DFT results

GaLa5Sn2 in I4/mcm / r2SCAN / Ep,mid/Ep,max of the three principal plasma energies 0.61 / solar absorptance αs (flat surface) 48 % / visible light transmission (VLT) at 200 nm film thickness 0.00 % / plasmonic figure of merit −ε′/ε″ at 555 nm 0.00 / R at 555 nm 50 % / variation of reflectance R with polarisation at 555 nm 2 points
Ca2IrLaSr in Cmcm / r2SCAN / Ep,mid/Ep,max of the three principal plasma energies 0.90 / solar absorptance αs (flat surface) 42 % / visible light transmission (VLT) at 10 nm film thickness 47 % / plasmonic figure of merit −ε′/ε″ at 633 nm 0.59 / R at 633 nm 59 % / variation of reflectance R with polarisation at 633 nm 19 points
CuMgSn in P-6m2 / r2SCAN / Ep,mid/Ep,max of the three principal plasma energies 1 / solar absorptance αs (flat surface) 39 % / visible light transmission (VLT) at 10 nm film thickness 14 % / plasmonic figure of merit −ε′/ε″ at 633 nm 0.00 / R at 633 nm 63 % / variation of reflectance R with polarisation at 633 nm 25 points